DFT results

At the r²SCAN level, low-temperature La<sub>2</sub>WO<sub>6</sub> shows a net magnetic moment μ of 0.00 μB/atom.
At the r²SCAN+U level, Fe2OCl2 (Fddd) shows a net magnetic moment μ of 0.00 μB/atom.
According to r²SCAN, Sc<sub>4</sub>TaN<sub>5</sub> (I4/m) has a net magnetic moment μ of 0.00 μB/atom.
At the HSE06 level, ZnV<sub>2</sub>O<sub>4</sub> (I4<sub>1</sub>/amd) (+3% biaxial strain in the (100) plane) shows a net magnetic moment μ of 0.00 μB/atom.
At the r²SCAN level, Sr<sub>2</sub>YReO<sub>6</sub> (P2<sub>1</sub>/c) shows a net magnetic moment μ of 0.00 μB/atom.
At the r²SCAN+U level, RbCuAl(PO<sub>4</sub>)<sub>2</sub> (P2<sub>1</sub>/c) shows a net magnetic moment μ of 0.00 μB/atom.
According to r²SCAN, KPdRhF6 (Imma) has a net magnetic moment μ of 0.00 μB/atom.
At the r²SCAN level, FeTaSe<sub>3</sub> (P2<sub>1</sub>/m) (remark: not the ground state) shows a net magnetic moment μ of 0.58 μB/atom.